Within DFT (r2SCAN), orthorhombic KBiSO$_{4}$Cl$_{2}$ [P2$_{1}$2$_{1}$2$_{1}$] is found to have a main component V$_{zz}$ of the EFG tensor at K of -1.70 ×10²¹ V/m², an asymmetry parameter of the electric field gradient at K of 0.70, an absolute value of the nuclear quadrupole coupling constant of potassium of 2.47 MHz, a highest nuclear quadrupole resonance frequency of potassium of 1.33 MHz, a main component V$_{zz}$ of the EFG tensor at Bi of -40.3 ×10²¹ V/m² and an asymmetry parameter of the electric field gradient at Bi of 0.77. tetragonal ordered Mg$_{0.5}$Zn$_{0.5}$SiAs$_{2}$ [I$\bar{4}$] was studied in DFT (r2SCAN), where its bulk-to-shear modulus ratio equals 1.82, its speed of longitudinal sound waves equals 5.45 km/s, its speed of sound (transverse waves) equals 3.07 km/s, its mean sound speed equals 3.42 km/s, its Debye temperature equals 360 K and its κ$_{min}$ equals 0.81 W/m·K. orthorhombic CaMgSi$_{4}$ (calcium magnesium silicide) [Immm] was studied in r2SCAN, for the best-conducting or the mean polarisation (remark: above a zero of ε1 at 3.16 eV that is too damped to count), where its ħω_p of the lowest plasmon (most conductive polarisation or polarisation average) equals 15.34 eV. rhombohedral FeTi$_{4}$C$_{2}$N$_{3}$ [R3m] was studied in RPA@r2SCAN, where its formation energy per atom equals -1.1 eV per atom. orthorhombic SrO$_{3}$ (strontium oxide) [Aea2] was studied in DD-RSH-CAM with spin-orbit coupling, where its theoretical DD-RSH-CAM minimum direct gap minus fundamental gap equals 0.00 eV. Within DFT (r2SCAN), orthorhombic YIrGe (yttrium iridium germanide) [Pnma] (remark: metallic, and in good metals electrons carry most of the heat) is found to have a bulk-to-shear modulus ratio of 2.01, a speed of longitudinal sound waves of 4.79 km/s, a speed of sound (transverse waves) of 2.62 km/s, a mean sound speed of 2.92 km/s, a Debye temperature of 327 K and a κ$_{min}$ of 0.79 W/m·K. hexagonal Na$_{2}$Ba$_{2}$BiSb (sodium barium bismuth antimonide) [P$\bar{6}$m2] was studied in r2SCAN+rVV10, where its electron effective mass m* equals 0.33 m_0. C15H10CsNO5 [P21] was studied in r2SCAN+rVV10, where its hole effective mass along the b axis equals 5.9 m_0 and its m* of holes at 6° from the c-axis equals 20 m_0. Within r2SCAN+rVV10, orthorhombic Pd-Hf compound Pd$_{5}$Hf [Cmmm] (on the lattice of Pd5Zn) is found to have a density of states N(E) averaged over approximately E$_{F}$ ± 0.2 eV of 0.399 states/eV per atom. monoclinic KLiBaBr$_{4}$ (potassium lithium barium bromide) [P2$_{1}$/m] was studied in r2SCAN+rVV10, where its theoretical E$_{g}$ equals 4.8 eV. monoclinic Ge$_{3}$As$_{2}$P [C2/m] was studied in r2SCAN+rVV10 shifted to the HSE06 gap, where its theoretical energy difference ΔE (absorption onset minus band gap) equals 0.40 eV, its direct absorption edge (α = 10 μm⁻¹) equals 2.31 eV, its α$_{dir}$(589 nm) equals 7.5 per μm and its ideal solar conversion efficiency of a 0.5 micron thick PV cell without phonon-assisted absorption equals 23.5 %. monoclinic ordered Ba$_{0.25}$Ca$_{0.75}$GeO$_{3}$ [Pm] was studied in DFT (r2SCAN) (remark: doubtful: it includes the strain energy of another functional's geometry), where its formation energy per atom equals -2.4 eV per atom.